Within DFT (PBEsol), interstitial N in C$_{4}$O$_{3}$Zr$_{8}$ (C2/m, no. 12) (remark: with one O atom pushed out of its site) is found to have a binding energy of a single interstitial N atom of 3.66 eV and a volume change on inserting one N atom of 0.3 Å3.